crystal, space group, method, result
HgS2O6F2, P-3, r2SCAN+rVV10, volume 14.5 Å³/atom
monoclinic O5Sb2Tl4, "Cm, No. 8", hybrid DFT (HSE06), calculated smallest valence-to-conduction band separation at the same k-point 2.89 eV; calculated E_gap with SO coupling 2.29 eV; calculated minimum direct band gap with spin-orbit coupling 2.75 eV
ZnTe(111)B/KErTe2(0001), -, r2SCAN+rVV10, interface separation energy 0.723 J/m2; shortest interfacial contact distance 2.64 angstrom; dipole potential step across the interface 4.67 eV
BiScSe3, Fddd, r2SCAN+rVV10, net spin moment 0.00 μB per atom